Simulation summary

- AuMgRhY [F-43m]: r2SCAN energy above hull 78 meV/atom, cohesive energy 4.36 eV/atom, states at Fermi level 0.58 per eV per atom, unenhanced Sommerfeld coefficient 5.44 mJ/(mol K²), density 9.01 g/cm³, formation energy with spin-orbit coupling -0.697 eV/atom
- Ca3AuIn3Si2 [P-62m]: r2SCAN energy above hull 61 meV/atom, cohesive energy 3.51 eV/atom, states at Fermi level 0.15 per eV per atom, unenhanced Sommerfeld coefficient 3.24 mJ/(mol K²), density 5.75 g/cm³, formation energy with spin-orbit coupling -0.603 eV/atom
- Ca3Ir2La [C2/m]: r2SCAN energy above hull 31 meV/atom, cohesive energy 4.53 eV/atom, states at Fermi level 0.52 per eV per atom, unenhanced Sommerfeld coefficient 7.38 mJ/(mol K²), density 6.74 g/cm³, formation energy with spin-orbit coupling -0.425 eV/atom
- Sc6NiCu5 [Cmmm]: r2SCAN energy above hull 0.0 meV/atom, cohesive energy 4.33 eV/atom, states at Fermi level 0.62 per eV per atom, unenhanced Sommerfeld coefficient 17.5 mJ/(mol K²), density 5.35 g/cm³
- Co4IrNi7 [P-1]: r2SCAN energy above hull 16 meV/atom, cohesive energy 4.89 eV/atom, states at Fermi level 0.86 per eV per atom, unenhanced Sommerfeld coefficient 24.4 mJ/(mol K²), density 10.57 g/cm³, formation energy with spin-orbit coupling -0.006 eV/atom
- ThCr2Si2-type As2BaNi2: r2SCAN energy above hull 0.0 meV/atom, cohesive energy 4.16 eV/atom, states at Fermi level 0.70 per eV per atom, unenhanced Sommerfeld coefficient 8.25 mJ/(mol K²), density 6.70 g/cm³
- Sc3InAl2 [P4/mmm]: r2SCAN energy above hull 8 meV/atom, cohesive energy 4.11 eV/atom, states at Fermi level 0.49 per eV per atom, unenhanced Sommerfeld coefficient 6.96 mJ/(mol K²), density 4.14 g/cm³
- Sc2Co3Ir [P63/mmc]: r2SCAN energy above hull 26 meV/atom, cohesive energy 5.38 eV/atom, states at Fermi level 0.49 per eV per atom, unenhanced Sommerfeld coefficient 6.90 mJ/(mol K²), density 8.84 g/cm³, formation energy with spin-orbit coupling -0.486 eV/atom